Simulation summary

| crystal | space group | theory | result |
|---|---|---|---|
| CdHgSTe | P3m1 | Stillinger-Weber (force field) | unit cell volume (4 atoms) 116.0 Å³ |
| YVIr2Al | I-4m2 | HSE06 | unit cell volume (Z = 2) 176.5 Å³ |